First-principles data

## Ba$_{2}$MgS$_{2}$Br$_{2}$ (space group Fmmm, no. 69)
DFT-r2SCAN results
conventional cell volume (Z = 4): 822.1 Å³